{"compound": "Ca3InN3", "space_group": "P2_1/c, no. 14", "method": "r2SCAN", "calculated band gap [eV]": 1.6}
{"compound": "Y5BiTe4", "space_group": "Immm", "method": "HSE06", "calculated band gap [eV]": 0.0}